Computed values

1. Mo$_3$CoB$_3$ (space group Cmcm): DFT (r2SCAN) elastic constant (C11) 550 GPa, elastic constant (C12) 221 GPa, elastic constant (C13) 217 GPa, elastic constant (C22) 588 GPa, elastic constant (C23) 163 GPa, elastic constant (C33) 607 GPa
2. GeSi$_3$O$_8$ (space group P3$_2$21): DFT (r2SCAN) elastic constant (C11) 79.4 GPa, elastic constant (C12) 16.2 GPa, elastic constant (C13) 19.4 GPa, elastic constant (C33) 110 GPa, elastic constant (C44) 53.2 GPa, elastic constant (C14) 11.5 GPa